Simulation summary

When PtAlSn (F-43m, no. 216) is calculated with r2SCAN, the 5p-projected electron count per Sn site in the occupied bands is 2.6 and the tin 5p band centre (filled states only, Fermi level at zero) is -3.86 eV. We ran r2SCAN on the Cs2NaC6N9(10-10) surface (P6_3/m, no. 176) (N-terminated, with Cs2C2N2 beneath) and found that its vertical relaxation of surface nitrogen (negative towards the centre of the slab) is 0.05 Å. We ran MS-PBEl on Ti2AgCu (P4mm, no. 99) and found that its formation energy is -0.1 eV/atom. We ran r2SCAN+rVV10 on monolayer WSe2 supported on 1T-TaS2 and found that its unrelaxed work of adhesion is 0.353 J/m2, its interlayer distance is 3.20 Å, its WF of the contact is 5.20 eV and its change in vacuum level upon adsorption of the 2D material is -0.193 eV. When In4Sb3P (Cm, no. 8) is calculated with PBEsol, the bulk modulus K is 46 GPa. We ran r2SCAN on Y3IrGe3 (C2/m) and found that its Bader volume averaged over Y sites is 16.3 Å3, its Bader volume averaged over Ir sites is 25.4 Å3 and its Bader volume averaged over Ge sites is 24.9 Å3. We ran r2SCAN on L21 TaFe2Al (under biaxial strain of +0.8% in the (110) plane) and found that its wavenumber of the lowest-lying optical phonon at the Brillouin zone centre (negative if imaginary) is 215.6 cm-1, its average κL at 300 K is 31.27 W m-1 K-1 and its directionally averaged lattice thermal conductivity at 300 K without isotope scattering is 31.73 W m-1 K-1. We ran r2SCAN on La6NpTa17O54 (P-1, no. 2) and found that its net magnetization is 0.0 μB/atom. We ran PBEsol on AgGa4AlSe8 (P-42m, no. 111) (remark: without LO-TO splitting) and found that its maximum zone-center phonon frequency (no LO-TO splitting) is 357 cm-1. When Mg at an interstitial site in a-O66.67Hf33.33 (arithmetic mean over sites) is calculated with HSE06 (remark: this method missed its lab check; a learned potential made the glass; only 1 of 6 sites gave a value), the vertical level position in the gap measured from EV, charge change 0 to +1 is 3.06 eV and the unrelaxed charge transition level, energy below E_CBM, 0 → +1 in the 0 geometry is 2.55 eV. We ran r2SCAN on AgSe (R-3m, no. 166) and found that its theoretical density is 6.16 g/cc, its signed distance to the hull of all other phases (positive above) is 103 meV per atom, its atomization energy per atom is 2.71 eV/atom and its total density of states (TDOS) at EF is 0.35 per eV per atom. When electrons in Ba(BrO3)2·H2O (C2/c, no. 15) is calculated with r2SCAN + spin-orbit coupling, the thermoelectric power at 600 K and a carrier density of 1e+18 cm⁻³ is -714 uV/K, the thermoelectric power at 600 K and a carrier density of 1e+19 cm⁻³ is -516 uV/K, the thermoelectric power at 600 K and a carrier density of 1e+20 cm⁻³ is -318 uV/K and the thermoelectric power at 600 K and a carrier density of 1e+21 cm⁻³ is -128 uV/K. When Bi2N2Se3 (P-1, no. 2) is calculated with HSE06, the calculated band gap is 1.3 eV. When SrAlH5 (Pbcm) (at 300 K) is calculated with r2SCAN, the lattice contribution to the thermal conductivity along a within one grain of size 100 nm is 2.4 W m-1 K-1, the κL along b in a single 100 nm grain is 3.0 W m-1 K-1 and the single-grain lattice thermal conductivity κl (c axis, 100 nm grain) is 4.3 W m-1 K-1. When La2YSn (P4/mmm, no. 123) is calculated with r2SCAN, the electric field gradient Vzz at La is 10.7 ×10²¹ V/m², the EFG asymmetry parameter η at the La site is 0.83, the unsigned quadrupole coupling constant (QCC) of La is 53.2 MHz, the max. NQR freq. (La) is 10.5 MHz, the electric field gradient Vzz at Y is -0.19 ×10²¹ V/m² and the EFG asymmetry parameter η at the Y site is 0.00. When a sheet of Ga2TeSe (Pnma, no. 62) (2 layers thick) is calculated with HSE06+D3, the cleavage energy Ecl is 0.2 J/m2. When the 119Sn Mössbauer spectrum of BaSr2Sn6 (P6/mmm, no. 191) is calculated with r2SCAN, the Sn Mössbauer isomer shift with respect to CaSnO3 or SnO2 is 2.32 mm/s, the Sn quadrupole splitting is 0.84 mm/s, the electric field gradient Vzz at Sn is -10.1 ×10²¹ V/m² and the EFG asymmetry parameter η at the Sn site is 0.15. We ran r2SCAN+U on FeVAsO6 (P42nm) (at 600 K) and found that its third-order force as a percentage of the second-order force for classical thermal displacements is 18, its four-phonon percentage of the total scattering rate of heat-carrying phonons is 9 and its percentage contribution of tunneling to thermal conductivity is 17. When MnCu4Al (Cmmm, no. 65) is calculated with r2SCAN, the bulk modulus K is 141 GPa. We ran r2SCAN on CaNi2Si2 (I4/mmm, no. 139) (elements: metals) and found that its minimum swap energy ΔE_swap over pairs of unlike atoms is 1.76 eV. When In2GaAsSb2 (I-4m2, no. 119) is calculated with r2SCAN0, the calculated widest band gap in the vicinity of the Fermi level is 1.056 eV and the calculated highest occupied to lowest unoccupied eigenvalue gap is 1.056 eV. When MgCd2ZnTe4 (Pmm2, no. 25) is calculated with PBEsol, the wavenumber of the lowest-lying optical phonon at the Brillouin zone centre (negative if imaginary) is 34.54 cm-1. We ran r2SCAN on Na2LuScTe4 (P2/m, no. 10) (remark: doubtful) and found that its CBM effective mass is 0.59 mₑ. When O on N's site next to a vacancy of N in wurtzite AlN (P63mc) is calculated with HSE06, the metastable trap level Et − Ev (3+/2+) is 0.43 eV and the metastable trap depth Ec − Et (3+/2+) is 5.17 eV. We ran r2SCAN on Sr3AgAl3Ge2 (P-62m, no. 189) and found that its PDOS(EF) of strontium 4d orbitals per eV per atom of Sr is 0.16, its PDOS(EF) of silver 4d orbitals per eV per atom of Ag is 0.048, its PDOS(EF) of aluminum 3p orbitals per eV per atom of Al is 0.18, its PDOS(EF) of germanium 4s orbitals per eV per atom of Ge is 0.030 and its PDOS(EF) of germanium 4p orbitals per eV per atom of Ge is 0.21. When La2Al3Sn3 (Pmmm) is calculated with r2SCAN, the unscreened free-carrier plasma energy ħω_p is 5.81 eV, the smallest principal value of unscreened ħω_p is 5.17 eV, the lowest-energy plasmon is 13.47 eV, the −ε1/ε2 at 633 nm is 0.75, the absorptance averaged over the solar spectrum in the opaque limit is 27 % and the luminous transmittance T_lum for a 10 nm thin film is 21 %. We ran r2SCAN on CaB2TeO6 (R-3, no. 148) and found that its electric field gradient Vzz at Ca is -2.00 ×10²¹ V/m², its EFG asymmetry parameter η at the Ca site is 0.00, its unsigned quadrupole coupling constant (QCC) of Ca is 1.97 MHz, its max. NQR freq. (Ca) is 0.423 MHz, its electric field gradient Vzz at B is 2.64 ×10²¹ V/m² and its EFG asymmetry parameter η at the B site is 0.00. We ran r2SCAN on Sc3ZrZn4 (P4/mmm, no. 123) and found that its electric field gradient Vzz at Zr is 2.23 ×10²¹ V/m², its EFG asymmetry parameter η at the Zr site is 0.00, its unsigned quadrupole coupling constant (QCC) of Zr is 9.48 MHz and its max. NQR freq. (Zr) is 2.84 MHz. When SrAg2In (P6_3/mmc, no. 194) is calculated with r2SCAN, the PDOS(EF) of strontium 4d orbitals per eV per atom of Sr is 0.41, the PDOS(EF) of silver 4d orbitals per eV per atom of Ag is 0.047, the PDOS(EF) of indium 5s orbitals per eV per atom of In is 0.041 and the PDOS(EF) of indium 5p orbitals per eV per atom of In is 0.83. When amorphous Al63Sr21K16 oxide is calculated with r2SCAN+rVV10 (remark: a learned potential made the glass), the ε∞ is 2.66 and the static dielectric constant ε0 is 8.90. We ran r2SCAN+U+rVV10 on CrHP2O7·7H2O (P-1, no. 2) and found that its magnetization is 0.13 T. We ran r2SCAN on Sr2Rh4InSn3 (P-4m2, no. 115) and found that its modulus of rigidity is 29.5 GPa, its Young's modulus is 80.5 GPa, its Poisson's ratio σ is 0.36, its theoretical density is 7.92 g/cc, its bulk modulus under hydrostatic loading is 98.0 GPa and its A^U is 0.28.